First-principles data

Compound & Space group & Method & Shear modulus [GPa] & Tensile modulus [GPa] & Poisson's ratio & Mass per unit volume [g/cc] & Bulk modulus (K) [GPa] & Universal anisotropic index \\
\hline
Ti$_{4}$ZnSn & C2/m, monoclinic & r²SCAN & 64.8 & 163 & 0.26 & 6.04 & 113 & 1.7 \\
C4H10CaN2O10 & C2/c & r2SCAN+rVV10 & 12.2 & 32.2 & 0.31 & 1.95 & 25.8 & 0.87 \\